C7H9LiO9S [P-1] / r2SCAN+rVV10 / elastic stiffness constant C45: -4.0 GPa / elastic stiffness constant C46: -4.6 GPa / elastic stiffness constant C56: 2.6 GPa